Computed values

RbKSiSe3 (C2/m) was studied in r2SCAN + SOC, where its valence-band spin splitting Δv equals 0.00 meV, its VB spin-splitting coefficient α equals 0.00 eV Å, its conduction-band spin splitting equals 0.00 meV and its spin-splitting parameter α of the conduction band equals 0.00 eV Å.